Computed values

A substitutional Sn impurity at the Bi site in BaBi$_2$O$_4$ (C2/m) (4i, frac. coords. 0.43 0 0.74, growth conditions minimizing the defect's E$_{form}$) was studied in r2SCAN+rVV10 with HSE06 band edges, where its midgap formation energy equals 1.47 eV. Within r2SCAN with HSE06 band edges, a substitutional F impurity at the Se site in Ca$_3$SeS$_2$ (P$\bar{3}$m1) (at the chemical potential limit most favorable to the defect) is found to have a midgap formation energy of -0.39 eV. A substitutional Zr impurity at the Ho site in LiHo$_3$Ge$_2$O$_8$F$_2$ (C2/c) (8f site at (0.12, 0.29, 0.15), most favorable growth conditions for the defect) was studied in r2SCAN with HSE06 band edges, where its midgap formation energy equals 0.19 eV. Within r2SCAN+rVV10 with HSE06 band edges, an I monovacancy in Re$_6$Se$_7$I$_4$ (R3c) (lattice site 6a (0 0 0.14), host decomposition products as atomic reservoirs) (remark: further charges may be stable) is found to have a midgap formation energy of 1.66 eV. Within r2SCAN with HSE06 band edges, an Ag-on-Mg antisite defect in Ag$_2$MgSiS$_4$ (I$\bar{4}$) (at the chemical potential limit most favorable to the defect) (remark: further charges may be stable) is found to have a midgap formation energy of -0.19 eV. Within r2SCAN+rVV10 with HSE06 band edges, a substitutional N impurity at the Se site in Ag$_2$SnSe$_2$S (Cmc2$_1$) (at the chemical potential limit most favorable to the defect) (remark: further charges may be stable) is found to have a midgap formation energy of 3.68 eV. Cl on S's site in TiS3 (P21/m) (site 2e at 0.74 0.25 0.45, in the growth that favours it most) was studied in r2SCAN+rVV10 with HSE06 band edges (remark: further charges may be stable), where its midgap formation energy equals 0.56 eV. An Y monovacancy in Y$_4$Ga$_2$O$_9$ (P2$_1$/c) (crystallographic site 4e at (0.41, 0.63, 0.06), synthesis conditions most favoring the defect) was studied in r2SCAN with HSE06 band edges (remark: further charges may be stable), where its midgap formation energy equals 2.48 eV. Within r2SCAN with HSE06 band edges, a substitutional Ga impurity at the Si site in ordered TiPtSn$_{0.5}$Si$_{0.5}$ (Pm) (1a site, fractional coordinates 0.25, 0, 0.24, growth limit where the defect forms most readily) is found to have a midgap formation energy of -0.31 eV. Within r2SCAN with HSE06 band edges, interstitial H in BaPd$_2$S$_4$ (P2$_1$/m) (at the chemical potential limit most favorable to the defect) (remark: further charges may be stable) is found to have a midgap formation energy of 1.10 eV. Within r2SCAN with HSE06 band edges, a Sm-on-Pt antisite defect in BaSm$_2$PtO$_5$ (P4/mbm) (at the chemical potential limit most favorable to the defect) is found to have a midgap formation energy of 3.16 eV. Within r2SCAN with HSE06 band edges, Li on Zn's site in Cu2ZnSiSe4 (Pmn21) (in the growth that favours it most) is found to have a midgap formation energy of -0.17 eV. Interstitial H in Ca2SiSe4 (Pnma) (in the growth that favours it most) was studied in r2SCAN+rVV10 with HSE06 band edges, where its midgap formation energy equals 1.85 eV. Within r2SCAN+rVV10 with HSE06 band edges, a Se interstitial in zincblende magnesium selenide (at the chemical potential limit most favorable to the defect) is found to have a midgap formation energy of 1.54 eV. Within r2SCAN with HSE06 band edges, a Na monovacancy in NaAu(IO$_3$)$_4$ (P1) (μ$_i$ fixed by the host's decomposition phases) is found to have a midgap formation energy of 1.10 eV. A substitutional F impurity at the O site in Ca$_6$SnO$_8$ (Fm$\bar{3}$m) (crystallographic site 24e at (0.22, 0, 0), synthesis conditions most favoring the defect) was studied in r2SCAN with HSE06 band edges, where its midgap formation energy equals 0.06 eV. Within r2SCAN+rVV10 with HSE06 band edges, Br on Se's site in AgGaP2Se6 (P-31c) (in the growth that favours it most) is found to have a midgap formation energy of 1.19 eV. Within r2SCAN with HSE06 band edges, a substitutional N impurity at the S site in Cu$_2$CdSiSe$_2$S$_2$ (C2) (at the chemical potential limit most favorable to the defect) (remark: further charges may be stable) is found to have a midgap formation energy of 2.54 eV. Within r2SCAN with HSE06 band edges, an Ag interstitial in silver aluminate (AgAlO$_2$) (Pna2$_1$) (μ$_i$ fixed by the host's decomposition phases) is found to have a midgap formation energy of 1.67 eV. A Se monovacancy in PdGeSeS$_2$ (C2/m) (at the chemical potential limit most favorable to the defect) was studied in r2SCAN+rVV10 with HSE06 band edges (remark: further charges may be stable), where its midgap formation energy equals 1.58 eV. A Sr monovacancy in strontium stannate (SrSnO$_3$) (Imma) (at the chemical potential limit most favorable to the defect) was studied in r2SCAN with HSE06 band edges (remark: The perfect crystal gains by a distortion that a defect or a carrier set off in another calculation, so it is probably unstable at 0 K, and these numbers are for the undistorted form), where its midgap formation energy equals 2.84 eV. A Rb monovacancy in RbZn$_2$(HPO$_4$)(PO$_4$) (P$\bar{1}$) (at the chemical potential limit most favorable to the defect) was studied in r2SCAN with HSE06 band edges (remark: further charges may be stable), where its midgap formation energy equals 0.33 eV. Within r2SCAN+rVV10 with HSE06 band edges, an Al-on-In antisite defect in ordered In$_{0.5}$Al$_{0.5}$Sb (I$\bar{4}$2d) (at the chemical potential limit most favorable to the defect) is found to have a midgap formation energy of 0.06 eV. Te on Cd's site in Cd3BeTe4 (I-42m) (site 2a at 0 0 0, in the growth that favours it most) was studied in r2SCAN+rVV10 with HSE06 band edges, where its midgap formation energy equals 1.24 eV.